Computed values

Q: What does PBEsol+DMFT give for Mo2Ta2CN3 [Pmm2]?
A: The Sommerfeld parameter γ is 7.840 mJ/(mol K²).